First-principles data

| crystal | case | theory | median lifetime (heat carriers along the worst direction) [ps] |
|---|---|---|---|
| calcium metaborate-I | temperature: 300 K | DFT-r2SCAN | 4.1 |